DFT results

TaWS<sub>3</sub>Se (P3m1, no. 156) | rVV10 | unit-cell volume (Z = 1): 120.2 Å³
BaPdSnSi<sub>2</sub> (I4mm, no. 107) | OFR2 | conventional cell volume (10 atoms): 220.3 Å³